crystal & symmetry & system & theory & result \\
\hline
Ce-Ni-Sn compound CeNi2Sn2 & P4/nmm & - & r2SCAN & largest sphere-integrated spin magnetic moment 0.96 Bohr magnetons \\
Ir6In5B2 & P-62m & - & r2SCAN & ħω_p (intraband, unscreened) 3.46 eV; minimum unscreened ħω_p over polarizations 2.75 eV; energy of the lowest plasmon mode 14.12 eV; −ε′/ε″ (633 nm) 0.11; solar absorptance of an opaque sample 44 %; luminous transmittance of a 10 nm thick film 33 % \\
titanium palladium antimonide (TiPd12Sb3) & P4/mmm & - & r2SCAN & Pd–Pd nearest-neighbor distance 2.73 angstrom; distance between the nearest titanium and palladium atoms 2.73 angstrom; distance between the nearest palladium and antimony atoms 2.82 angstrom \\
vanadium selenide (VSe5) & Cmcm & (010) surface plane, terminated by 2 Se over Se & r2SCAN+rVV10 & surface formation energy 0.15 J/m2 \\
Th-Cd-Pb compound ThCd2Pb & P4/mmm & - & r2SCAN & color coordinate L* 81; CIELAB a* 2; color parameter b* 6; C*ab 6 \\
ordered Mg0.6Zn0.4O & C2/m & +1.5% (010) biaxial strain & PBEsol & lowest zone-centre optic mode frequency (negative when imaginary) 128.9 cm⁻¹ \\
AgRu2P4O14 & P-1 & - & r2SCAN & C44 53.6 GPa; C55 61.1 GPa; C66 32.1 GPa; C14 12.5 GPa; C15 19.5 GPa; C16 -15.2 GPa \\
Zr2AlIn & Pmmm & - & HISS & lowest zone-centre optic mode frequency (negative when imaginary) 106.4 cm⁻¹ \\
C18H16S2 & P21/c & at p = 1.5 GPa & HSEsol & electron effective mass 2.37 m_e \\
yttrium aluminum carbide (YAl3C3) & P63/mmc & - & r2SCAN & C11 365 GPa; C12 83.6 GPa; C13 68.5 GPa; C33 338 GPa; C44 155 GPa \\
ScZrS3 & P21/m & - & r2SCAN & ħω_p (intraband, unscreened) 2.51 eV; minimum unscreened ħω_p over polarizations 1.13 eV; energy of the lowest plasmon mode 19.36 eV; solar absorptance of an opaque sample 70 %; luminous transmittance of a 10 nm thick film 77 %; bandwidth of hyperbolic dispersion 0.26 eV \\
Sr2Zn3InGa4 & P-4m2 & - & r2SCAN & shear modulus μ 37.4 GPa; Young's modulus of elasticity 92.1 GPa; Poisson's ratio 0.23; density 6.03 g/cm³; incompressibility K 57.1 GPa; universal anisotropy index A^U 0.23 \\
K2ZnSe2O6 & R-3m & - & r2SCAN shifted to the HSE06 gap & direct-transition absorption onset at α = 1 × 10⁴ cm⁻¹ 6.00 eV; computed absorption threshold measured from the band-gap energy 0.04 eV; direct-transition absorption onset at α = 10 × 10⁴ cm⁻¹ 6.14 eV; linear absorption coefficient (direct transitions, 589 nm) 0.00 per μm; ideal solar cell efficiency η (thickness L = 0.5 μm, direct absorption) 0.0 % \\
PaPu2Zn6 & R-3m & - & r2SCAN & principal EFG component Vzz at the Zn site 1.81 ×10²¹ V/m²; Zn-site field-gradient asymmetry parameter 0.80; Zn quadrupolar coupling magnitude 5.35 MHz; frequency of the uppermost Zn NQR line 1.46 MHz \\
Sc6GeSb2Te3 & C2/m & - & r2SCAN & N(EF) including spin-orbit coupling 0.42 per eV per atom \\
C14H7F4NO & P-1 & - & r2SCAN+rVV10 & average Bader charge of C 0.33 e; average Bader charge of H 0.07 e; average Bader charge of O -1.15 e; average Bader charge of N -1.26 e; average Bader charge of F -0.67 e \\